Computed values

r²SCAN predicts that Ba₃CrS₅(10-10) (space group P6₃/mcm) has an E_surf of 0.46 J/m2.
r2SCAN+rVV10 predicts that Ag₂HgGeTe₄(001) (space group I-42m) has an E_surf of 0.33 J/m2.
r2SCAN+rVV10 predicts that the (11-20) surface of Li2ZnS2 (space group P3m1) has an E_surf of 0.67 J/m2.
r²SCAN predicts that Ti₂CN(110) (space group P4/mmm) has an E_surf of 1.56 J/m2.
r²SCAN predicts that Ta₁₂MoO₃₃(10-1) (space group C2) (outermost layer O, subsurface half a layer of Ta, half a layer of O, O (out of 3 O), half a layer of Ta, 2 O (out of 3 O), half a layer of O, half a layer of Ta and O) has an E_surf of 1.02 J/m2.
r2SCAN+rVV10 predicts that zinc-blende GeSi(210) (space group F-43m) has an E_surf of 1.51 J/m2.
r²SCAN predicts that WRh(011) (space group Pmma) has an E_surf of 2.81 J/m2.
r²SCAN gives the (-111) surface of Ca4LaBiTa2O12 (space group P1) an E_surf of 1.18 J/m2.
r²SCAN predicts that the (001) surface of VMo2 (space group Cmcm) (13.0 Å film) has an E_surf of 3.01 J/m2.
r2SCAN+rVV10 gives the (001) surface of K2TeSe3 (space group P21/c) an E_surf of 0.20 J/m2.
MACE-MPA-0 (machine-learned potential) predicts that PdAu₂Sn₄(010) (space group C2/m) (10.4 Å thick film) has an E_surf of 0.61 J/m2.
GGA-PBEsol gives Y₂Pd₆B(21-31) (space group R-3m) an E_surf of 1.63 J/m2.